## TaN (10-11) (P-62m)/tetragonal Ga₂AsP (112) [zincblende (110)]
r2SCAN+rVV10 results
remark: this method failed a lab check: work of separation
work of separation W_sep: 1.82 J m-2

## cubic SrCl₂ (111)/tetragonal SrAu₂O₄ (110)
r2SCAN+rVV10 results
work of separation W_sep: 1.09 J m-2
minimum interfacial distance: 2.31 Å
interface dipole potential step ΔV: 0.365 eV

## Fm-3m Ir(100) on I4/mmm K2UO4(001)
r2SCAN+rVV10 results
remark: this method failed a lab check: work of separation
work of separation W_sep: 0.54 J m-2

## Ce (111) on MnP-type PtSi (011)
r2SCAN+rVV10 results
remark: this method failed its lab check
work of separation W_sep: 3.27 J m-2
work of adhesion Wad (at most 2γ_metal): 2.87 J m-2
Young contact angle θY: 0 °

## orthorhombic Bi₂S₃ (100)/orthorhombic Sr₃As₄ (010)
r2SCAN+rVV10 results
work of separation W_sep: 0.53 J m-2
minimum interfacial distance: 2.78 Å

## Cu(111) on Ni2Si(210) (Co2Si structure)
r2SCAN+rVV10 results
work of separation W_sep: 3.45 J m-2
work of adhesion Wad (at most 2γ_metal): 3.45 J m-2
Young contact angle θY: 31 °
interfacial spacing d: 1.79 Å

## B2 TbZn (110)/pyrochlore-type La₂Zr₂O₇ (110)
r2SCAN+rVV10 results
remark: this method failed a lab check: work of separation
work of separation W_sep: 1.07 J m-2

## P21/c La2SiO5(010) on I41/amd YPO4(100)
r2SCAN+rVV10 results
work of separation W_sep: 0.843 J m-2
minimum interfacial distance: 2.20 Å
interface dipole potential step ΔV: -0.698 eV

## eulytine-type Bi₄Ge₃O₁₂ (100)/tetragonal Cu₂WS₄ (001)
r2SCAN+rVV10 results
work of separation W_sep: 0.26 J m-2
minimum interfacial distance: 1.94 Å

## tetragonal La₂Pd₂O₅ (110)/TiO₂ (101) (P4₂/mnm)
r2SCAN+rVV10 results
work of separation W_sep: 1.87 J m-2
minimum interfacial distance: 1.87 Å
interface dipole potential step ΔV: -1.66 eV

## orthorhombic SiS₂ (010)/monoclinic InGa₃N₄ (010) [wurtzite (11-20)]
r2SCAN+rVV10 results
work of separation W_sep: 0.46 J m-2
minimum interfacial distance: 2.74 Å
interface dipole potential step ΔV: -0.93 eV

## rhombohedral BaTiO₃ (11-20)/tetragonal BaSrTi₂O₆ (100) [perovskite (110)]
r2SCAN+rVV10 results
work of separation W_sep: 2.89 J m-2
minimum interfacial distance: 1.93 Å

## hexagonal Mg (0001)/face-centered cubic Al (111)
r2SCAN+rVV10 results
work of separation W_sep: 1.43 J m-2
minimum interfacial distance: 2.76 Å
work function of the film minus that of the substrate: -0.265 eV

## hexagonal WSe₂ (0001)/orthorhombic Ag₂O₃ (010)
r2SCAN+rVV10 results
work of separation W_sep: 0.668 J m-2
minimum interfacial distance: 1.69 Å
interface dipole potential step ΔV: -1.36 eV

## I4/mmm TiH2(101) on P4/nmm TmOI(001)
r2SCAN+rVV10 results
remark: this method failed a lab check: work of separation
work of separation W_sep: 0.31 J m-2

## hexagonal LaZn₅ (10-10)/cubic CdF₂ (111)
r2SCAN+rVV10 results
remark: this method failed a lab check: work of separation
work of separation W_sep: 1.92 J m-2

## F-43m InP(110) on Imma BaPbO3(001)
r2SCAN+rVV10 results
work of separation W_sep: 2.45 J m-2
minimum interfacial distance: 1.58 Å

## Ni (111) on B-type pentoxide-type Ta₂O₅ (100)
r2SCAN+rVV10 results
remark: this method failed a lab check: a work of adhesion's change between two substrates
work of separation W_sep: 1.32 J m-2
work of adhesion Wad (at most 2γ_metal): 1.32 J m-2
Young contact angle θY: 118 °

## D0a Cu₃Al (100)/orthorhombic Cu₃Ge (100), coincidence cell 2
r2SCAN+rVV10 results
work of separation W_sep: 3.12 J m-2
minimum interfacial distance: 2.53 Å
work function of the film minus that of the substrate: -0.00609 eV

## emplectite BiCuS₂ (001)/B1 MgO (100)
r2SCAN+rVV10 results
work of separation W_sep: 0.34 J m-2
minimum interfacial distance: 2.78 Å
interface dipole potential step ΔV: 0.27 eV

## cubic BeS (110)/orthorhombic Ca₂SnO₄ (101)
r2SCAN+rVV10 results
work of separation W_sep: 1.08 J m-2
minimum interfacial distance: 1.58 Å
interface dipole potential step ΔV: 2.19 eV

## rhombohedral Th₃N₄ (0001)/calcium ferrite-type SrIn₂O₄ (001)
r2SCAN+rVV10 results
work of separation W_sep: 1.39 J m-2
minimum interfacial distance: 2.30 Å
interface dipole potential step ΔV: 1.02 eV

## TaN (10-11) (P-6m2)/tetragonal CaHCl (001)
r2SCAN+rVV10 results
remark: this method failed a lab check: work of separation
work of separation W_sep: 0.97 J m-2

## R-3m Sb(0001) on P-3m1 HfTe2(0001)
r2SCAN+rVV10 results
work of separation W_sep: 0.28 J m-2
minimum interfacial distance: 3.51 Å
work function of the film minus that of the substrate: -0.22 eV